Computed values

formula & space group & functional & result \\
\hline
Ti6Mn6Fe3Ga2Si & C2/m & r2SCAN meta-GGA & cell volume V (36 atoms) 507.6 Å³ \\
Ta₂NbVO₁₀ (tantalum niobium vanadium oxide) & Pm, #6 & MACE-MPA-0 (machine-learned potential) & cell volume V 243.0 Å³; number of formula units Z 1 \\
Mg2MnRuN4 & Cm & r2SCAN meta-GGA & cell volume V (Z = 6) 450.7 Å³; volume per atom 9.390 Å³ \\
SrPt₂O₆ (strontium platinum oxide) & P-31m, #162 & DFT-LDA & cell volume V (Z = 1) 120.8 Å³ \\